| compound | space group | system | theory | result |
|---|---|---|---|---|
| Rb2W3O12Te | P31c, no. 159 | temp. 300 K | r²SCAN | frequency below which heat is carried (50%) 62 cm-1; frequency below which heat is carried (90%) 292 cm-1 |
| ordered Cd0.5Zn0.5Se | P-4m2, no. 115 | Zn-on-Cd antisite (ZnCd), growth conditions giving the lowest defect formation energy | r2SCAN+rVV10 with HSE06 band edges | formation energy with Fermi level in mid gap 0.00 eV |